{"compound": "bismuth iridium oxide Bi6IrO12", "space_group": "R-3", "method": "r2SCAN meta-GGA", "occupation n_2p per O atom": 5.0, "occupied O 2p band centre relative to the VBM [eV]": -3.07}
{"compound": "potassium calcium vanadium oxide K2CaV2O7", "space_group": "P-1", "method": "r2SCAN meta-GGA", "V–O nearest-neighbor distance [Å]": 1.66, "Ca–O nearest-neighbor distance [Å]": 2.31, "K–O nearest-neighbor distance [Å]": 2.68}
{"compound": "scandium tungsten gallium carbide Sc4W2Ga3C3", "space_group": "C2/c", "method": "r2SCAN meta-GGA", "calculated Eg [eV]": 0.00}
{"compound": "MgPt5Ga intermetallic", "space_group": "P4/mmm", "method": "r2SCAN meta-GGA", "ħω_p [eV]": 5.63, "rms electron group velocity at EF [×10⁵ m/s]": 4.96, "electrical resistivity times electron MFP [×10⁻¹⁶ Ω m²]": 9.08, "lowest plasma frequency ωp [eV]": 5.61, "maximum plasma energy ħω_p [eV]": 5.66, "ρ0λ along the best axis [×10⁻¹⁶ Ω m²]": 8.50}
{"compound": "copper cobalt oxide Cu3Co4O7", "space_group": "R3m", "method": "r2SCAN+U", "largest local moment [μB]": 2.31, "μ0M [T]": 0.00, "energy of the lowest non-ferromagnetic order relative to the ferromagnetic state [meV per magnetic atom]": -128}
{"compound": "Sc3SiN", "space_group": "Cmcm", "system": "start: r²SCAN", "method": "G0W0 from r2SCAN", "τe at 2 eV (G₀W₀) [fs]": 3.6, "hot-electron inelastic mean free path at 2 eV calculated with G0W0 [nm]": 1.0, "G0W0 hole lifetime at 2 eV [fs]": 6.0, "hole IMFP at 2 eV (G0W0) [nm]": 1.2, "hot-electron inelastic mean free path at 5 eV calculated with G0W0 [nm]": 0.2}
{"compound": "lutetium zirconium oxide Lu4Zr3O12", "space_group": "P-1", "system": "T/K = 300", "method": "r2SCAN meta-GGA", "50% quantile of the κL-weighted phonon frequency distribution [cm-1]": 53, "90% quantile of the κL-weighted phonon frequency distribution [cm-1]": 157}
{"compound": "MgY/HfSiO4", "method": "r2SCAN with HSE06 band edges", "remark": "a learned potential made the glass; doubtful", "Schottky barrier Φp [eV]": 5.17}
{"compound": "tungsten nickel boride W3NiB3", "space_group": "Cmcm", "method": "r2SCAN meta-GGA", "remark": "metallic, and in good metals electrons carry most of the heat", "B/G": 1.64, "P-wave velocity VP [km s⁻¹]": 6.55, "sound velocity vT (shear mode) [km s⁻¹]": 3.80, "mean sound speed [km s⁻¹]": 4.22, "Debye temperature θD [K]": 578, "minimum phonon thermal conductivity [W/m·K]": 1.7}
{"compound": "LuPd3Au intermetallic", "space_group": "P1", "system": "39% unlike-species pairs, P1 ordering", "method": "DFT (PBEsol)", "average volume per atom [Å3/atom]": 16.6}
{"compound": "rubidium yttrium neptunium sulfide Rb2Y2NpS6", "space_group": "C2/m", "method": "r2SCAN+rVV10 shifted to the HSE06 gap", "n(589 nm, E ⊥ ab)": 2.03, "index of refraction along a at a wavelength of 589 nm": 2.20, "refractive index along the b axis at 589 nm": 2.21}
{"compound": "lithium osmium chloride LiOsCl6", "space_group": "R-3", "method": "DFT-LDA", "remark": "doubtful: it includes the strain energy of another functional's geometry", "ΔHf [eV/atom]": -0.89}
{"compound": "barium iridium phosphide BaIrP", "space_group": "Cmce", "method": "r2SCAN meta-GGA", "ħω_p [eV]": 1.80, "rms electron group velocity at EF [×10⁵ m/s]": 3.11, "electrical resistivity times electron MFP [×10⁻¹⁶ Ω m²]": 50.0, "lowest plasma frequency ωp [eV]": 1.32, "maximum plasma energy ħω_p [eV]": 2.01, "ρ0λ along the best axis [×10⁻¹⁶ Ω m²]": 40.8}
{"compound": "MoRh4", "space_group": "I4/m", "method": "r2SCAN meta-GGA", "N(EF) [per eV per atom]": 1.12}
{"compound": "Nb2Cr3Mn intermetallic", "space_group": "R-3m", "method": "r2SCAN meta-GGA", "N(EF) [per eV per atom]": 0.70}
{"compound": "Hf5Ru4Ag", "space_group": "P4/mmm", "method": "r2SCAN meta-GGA", "interband contribution to ε2 at 0.5 eV": 47, "interband contribution to ε2 at 0.75 eV": 34, "interband contribution to ε2 at 1 eV": 31, "interband contribution to ε2 at 1.25 eV": 27, "interband contribution to ε2 at 1.5 eV": 24, "interband contribution to ε2 at 2 eV": 19}